Calculated properties

1. VRuCoPd (space group Pmmm): RPA@r2SCAN formation energy -0.10 eV atom⁻¹
2. Ag$_{3}$TeF (space group R3): PBEsol+D3 (remark: doubtful: it relaxed to a cell whose proportions differ from the given one's by over 8%) formation energy -0.37 eV atom⁻¹
3. Ba$_{2}$PdIn$_{7}$ (space group P$\bar{4}$m2): DFT (r2SCAN) formation energy -0.53 eV atom⁻¹
4. Th$_{2}$SnPbS$_{6}$ (space group P$\bar{1}$), m/n superlattice, m = 2, n = 2: MACE-MPA-0+D3(BJ) (machine-learned potential) formation energy -1.49 eV atom⁻¹